First-principles data

r2SCAN+SOC predicts that holes in rhombohedral RbS$_2$Sc in R-3m has a Seebeck coefficient at 900 K (doping 1e+18 per cm³) of 697 μV/K, a Seebeck coefficient at 900 K (doping 1e+19 per cm³) of 499 μV/K, a Seebeck coefficient at 900 K (doping 1e+20 per cm³) of 303 μV/K and a Seebeck coefficient at 900 K (doping 1e+21 per cm³) of 128 μV/K. r2SCAN meta-GGA gives rhombohedral Al$_6$Ge$_5$ in R-3c (at 300 K) a cubic forces at classical thermal displacements percent of harmonic of 21, a four phonon percent of heat carrying phonons scattering of 9 and a tunnelling percent of conductivity of 4. HSE06 hybrid DFT gives a random alloy of Bi$_{0.25}$Y$_{0.75}$VO$_4$ in I4$_1$/amd a calculated band gap of 4.15 eV. r2SCAN+rVV10 with HSE06 band edges predicts that β-YF3-structured YF$_3$(001) with a La(001) overlayer has an electron barrier of 2.45 eV.